Computed values

Within SevenNet-l3i5 (machine-learned potential), Ni3Li (space group I4/mmm) is found to have an enthalpy of formation of 0.00 eV atom⁻¹. NiHf2Si3 (space group Fmmm) was studied in optPBE-vdW, where its enthalpy of formation equals -0.57 eV atom⁻¹. Within HSE06 hybrid DFT, CaSr2BaTe4 (space group Cmmm) is found to have an enthalpy of formation of -1.94 eV atom⁻¹. Within r2SCAN meta-GGA, Ti3Ni2Ir (space group Cmmm) is found to have an enthalpy of formation of -0.58 eV atom⁻¹. Ga2ZrF8 (space group C2/m) was studied in r2SCAN meta-GGA, where its enthalpy of formation equals -3.18 eV atom⁻¹. Within r²SCAN+rVV10, Pd2SI2 (space group I41/amd) is found to have an enthalpy of formation of -0.31 eV atom⁻¹. huntite-type YSc3B4O12 was studied in r2SCAN meta-GGA, where its enthalpy of formation equals -3.28 eV atom⁻¹. Within HSE06 hybrid DFT, Mn3Cd3S2Se4 (space group P-3m1) (remark: not the ground state) is found to have an enthalpy of formation of -0.82 eV atom⁻¹. Within r2SCAN meta-GGA, LuSb2O4Cl (space group P4/mmm) is found to have an enthalpy of formation of -2.19 eV atom⁻¹. Mn2CuO5 (space group C2/c) was studied in r²SCAN+U, where its enthalpy of formation equals -1.50 eV atom⁻¹. Sn2Mn3S2 (space group R-3m) was studied in r2SCAN meta-GGA, where its enthalpy of formation equals -0.42 eV atom⁻¹. Within rVV10, a nanosheet of SnB2O3F2 (space group P31m) (1 layer) is found to have an enthalpy of formation of -2.30 eV atom⁻¹. 2H-ZnS was studied in MS2, where its enthalpy of formation equals -0.80 eV atom⁻¹. Experiment gives ZnS (zincblende, F-43m) a formation enthalpy of -206 kJ/mol, or -1.068 eV/atom (298.15 K). Within r2SCAN meta-GGA, TaGa2O3 (space group P1) is found to have an enthalpy of formation of -2.04 eV atom⁻¹. Ta3NbRu2 (space group C2/m) was studied in HSE06 hybrid DFT (remark: doubtful: it includes the strain energy of another functional's geometry), where its enthalpy of formation equals -0.40 eV atom⁻¹. Within HSE06 hybrid DFT, Zn4CdO5 (space group Pna2_1) is found to have an enthalpy of formation of -1.43 eV atom⁻¹. Within r²SCAN+rVV10, CuNaRb2Cl6 (space group Fm-3m) is found to have an enthalpy of formation of -1.62 eV atom⁻¹. Within r2SCAN meta-GGA, GaAu2Ca2 (space group C2/m) is found to have an enthalpy of formation of -0.76 eV atom⁻¹. Within r2SCAN meta-GGA, Be2Co5FeTa2 (space group P4/mbm) is found to have an enthalpy of formation of -0.22 eV atom⁻¹. Within r2SCAN meta-GGA, Zn3Mg3Sr (space group P6_3/m) is found to have an enthalpy of formation of -0.07 eV atom⁻¹. In3AlAs2Bi2 (space group P3m1) was studied in TPSS (remark: doubtful: it includes the strain energy of another functional's geometry), where its enthalpy of formation equals -0.02 eV atom⁻¹. Pt2HfSe3Te3 (space group P31m) was studied in r²SCAN-L (remark: doubtful: it includes the strain energy of another functional's geometry), where its enthalpy of formation equals -0.60 eV atom⁻¹. Within GGA-PBEsol, SnPb3Ca4 (space group P4/mmm) is found to have an enthalpy of formation of -0.60 eV atom⁻¹. Within r2SCAN meta-GGA, Ru4ZnSi3 (space group P4/mmm) is found to have an enthalpy of formation of -0.54 eV atom⁻¹. Within r2SCAN meta-GGA, MgPd2In4 (space group R-3m) is found to have an enthalpy of formation of -0.40 eV atom⁻¹. In4Ba9N (space group I4/m) was studied in r2SCAN meta-GGA, where its enthalpy of formation equals -0.48 eV atom⁻¹. Cd6S3SeTe2 (space group P3m1) was studied in r2SCAN meta-GGA, where its enthalpy of formation equals -0.69 eV atom⁻¹. Within r²SCAN+U, Co8PoO32S7 (space group Cmm2) is found to have an enthalpy of formation of -1.44 eV atom⁻¹. Within GGA-PBEsol, ZnAu5Ag4 (space group P2/m) is found to have an enthalpy of formation of -0.09 eV atom⁻¹. Li2CdGeTe4 (space group I-42m) was studied in HSE06 hybrid DFT, where its enthalpy of formation equals -0.62 eV atom⁻¹. Within r2SCAN meta-GGA, LaCu5 (space group F-43m) is found to have an enthalpy of formation of -0.09 eV atom⁻¹. When LaCu5 (P6/mmm) is measured, the formation enthalpy is -75.7 kJ/mol (298 K). Within DFT-LDA, La2MnO4 (space group I4/mmm) (remark: doubtful: it includes the strain energy of another functional's geometry) is found to have an enthalpy of formation of -3.03 eV atom⁻¹.